Cs2TlVSe4 (space group I-42m) (under 1 GPa) was studied in DFT (r2SCAN), where its lattice constant a equals 8.438 Å, its lattice constant c equals 7.674 Å, its density equals 5.088 g/cm³, its mean distance to the nearest neighbour equals 2.682 Å, its shortest distance from Tl to its first shell of neighbours equals 3.042 Å and its longest distance from Tl to its first shell of neighbours equals 3.042 Å. Within DFT (r2SCAN), Na3B6O10Br (space group Pnma) is found to have an energy above hull of 0.0 meV/atom, a cohesive energy of 5.99 eV/atom and a density of 2.62 g/cm³. Cd3Hg3S2Se4 (space group P3m1) was studied in SevenNet-0 (machine-learned potential), where its energy of formation equals -0.40 eV/atom. N_O in Li2O (space group P42/mnm) (site fraction 1/8) was studied in MACE-MPA-0 (machine-learned potential), where its substitution energy equals 5.37 eV.